At the r2SCAN level, tetragonal CuSnSeF [P4/nmm, no. 129] shows an energy above hull of 111 meV/atom, a cohesive energy of 3.62 eV/atom, a density of 6.58 g/cm³ and a formation energy with spin-orbit coupling of -0.973 eV/atom.

At the r2SCAN level, orthorhombic Y2NpO6 [Immm, no. 71] shows an energy above hull of 0.0 meV/atom, a cohesive energy of 6.85 eV/atom, a density of 7.57 g/cm³ and a formation energy with spin-orbit coupling of -3.580 eV/atom.

At the r²SCAN+rVV10 level, monoclinic Ba2GeP2 [P21/c, no. 14] shows an energy above hull of 0.0 meV/atom, a cohesive energy of 4.19 eV/atom and a density of 4.62 g/cm³.

According to r²SCAN+rVV10, 6H-PbI2 [P3m1, no. 156] has an energy above hull of 0.0 meV/atom, a cohesive energy of 2.74 eV/atom, a density of 6.02 g/cm³ and a formation energy with spin-orbit coupling of -0.645 eV/atom. In experiments on PbI2 (P-3m1), the cohesive energy is 1.97 eV per atom and the density is 6.16 g/cm³ (specific gravity). In experiments on PbI2 (trigonal, P-3m1), the formation enthalpy is -175.5 kJ/mol (298 K).

According to r²SCAN+rVV10, orthorhombic FrRbSb3 [Fmmm, no. 69] has an energy above hull of 24 meV/atom, a density of 4.92 g/cm³ and a formation energy with spin-orbit coupling of -0.457 eV/atom.

According to r²SCAN+U, Li2Cu2(SO4)3 [C2/c] has an energy above hull of 27 meV/atom and a density of 3.26 g/cm³.

At the r²SCAN+U level, cubic Fr2NaPuI6 [Fm-3m, no. 225] shows an energy above hull of 0.0 meV/atom and a density of 5.10 g/cm³.

According to r²SCAN+U, monoclinic CsCu2F5 [P21/c, no. 14] has an energy above hull of 0.0 meV/atom and a density of 4.79 g/cm³.

At the r2SCAN level, LiPaNpO6 [P-31c] shows an energy above hull of 43 meV/atom, a cohesive energy of 6.46 eV/atom, a density of 8.02 g/cm³ and a formation energy with spin-orbit coupling of -3.247 eV/atom.

According to r²SCAN+rVV10, rhombohedral LaInTe2 [R-3m, no. 166] has an energy above hull of 113 meV/atom, a cohesive energy of 4.19 eV/atom, a density of 5.79 g/cm³ and a formation energy with spin-orbit coupling of -1.208 eV/atom.

According to r2SCAN, orthorhombic Zn2InTaN4 [Pmn21, no. 31] has an energy above hull of 0.0 meV/atom, a cohesive energy of 4.61 eV/atom, a density of 7.56 g/cm³ and a formation energy with spin-orbit coupling of -0.550 eV/atom.

According to r²SCAN+U, rhombohedral Pb4FeSb3O13 [R3m, no. 160] has an energy above hull of 0.0 meV/atom, a density of 8.33 g/cm³ and a formation energy with spin-orbit coupling of -1.556 eV/atom.